the orthorhombic dicopper trioxide(010) surface in Fdd2, #43 (8.9-Å-thick slab) was studied in HSE06, where its calculated smallest valence-to-conduction band gap at the same k-point equals 1.573 eV.
trigonal Ta₂MoO₆ in P3̄1m, #162 was studied in r²SCAN+U, where its valence-band separation E_v1 − E_v2 within the VBM spin channel equals 2.03 eV.